{"formula": "tetragonal Sr2Nb5O9", "sg": "#123", "xc": "DFT (r2SCAN)", "states at the Fermi level [per eV per atom]": 0.15}